Within r2SCAN+D3(BJ), Mg5CdS5Se in P3m1, no. 156 is found to have a conduction-band effective mass of 0.30 m₀.
Within r2SCAN+rVV10, VCoS3 in P21/m, no. 11 is found to have a C44 of 66.2 GPa, a C55 of 47.9 GPa, a C66 of 65.6 GPa, a C15 of 0.9 GPa, a C25 of -8.0 GPa and a C35 of -18.7 GPa.
AuLa4Te2Se in P2/m, no. 10 was studied in r2SCAN+rVV10, where its absorption cross section per unit volume of a small sphere in water from 400 to 700 nm equals 18 μm²/μm³ and its absorption cross section per unit volume of a small sphere in water from 700 to 1350 nm equals 13 μm²/μm³.
Within HSE06, Ag2CoTi2S6 in C2/m is found to have a calculated energy gap of 1.36 eV.